First-principles data

formula, space group, method, result
Co3Mn3Nb2O16, P1, r²SCAN+U, number of electrons in occupied 2p states per O atom 4.8; O 2p-band center vs. VBM (occupied states) -3.02 eV
TlMnPaSe4, P21/m, r²SCAN+rVV10, number of electrons in occupied 6s states per Tl atom 1.9; Tl 6s-band center vs. VBM (occupied states) -4.93 eV; number of electrons in occupied 6p states per Tl atom 0.9; number of electrons in occupied 3d states per Mn atom 5.3; Mn 3d-band center vs. VBM (occupied states) -3.14 eV; number of electrons in occupied 6d states per Pa atom 2.7
Nb₄GaB, P4/mcc, DFT-r2SCAN, number of electrons in occupied 2p states per B atom 2.4; centroid of the occupied B 2p PDOS (EF = 0) -3.07 eV
Ti8MnGa2, Immm, DFT-r2SCAN, number of electrons in occupied 4p states per Ga atom 2.8; centroid of the occupied Ga 4p PDOS (EF = 0) -2.47 eV
LaCo4Ga, P-6m2, DFT-r2SCAN, number of electrons in occupied 4s states per Ga atom 1.3; centroid of the occupied Ga 4s PDOS (EF = 0) -7.07 eV; number of electrons in occupied 4p states per Ga atom 2.6; centroid of the occupied Ga 4p PDOS (EF = 0) -3.25 eV
Y3Au4Ge2, C2/m, DFT-r2SCAN, number of electrons in occupied 4p states per Ge atom 3.4; centroid of the occupied Ge 4p PDOS (EF = 0) -2.95 eV
YNi3AlB, P6/mmm, DFT-r2SCAN, number of electrons in occupied 2p states per B atom 2.7; centroid of the occupied B 2p PDOS (EF = 0) -4.46 eV
Y₂Rh₅Ga₂Bi, P4/mbm, DFT-r2SCAN, number of electrons in occupied 4d states per Y atom 1.9; centroid of the occupied Y 4d PDOS (EF = 0) -2.97 eV; number of electrons in occupied 4d states per Rh atom 8.4; centroid of the occupied Rh 4d PDOS (EF = 0) -2.61 eV; number of electrons in occupied 4s states per Ga atom 1.1; centroid of the occupied Ga 4s PDOS (EF = 0) -7.70 eV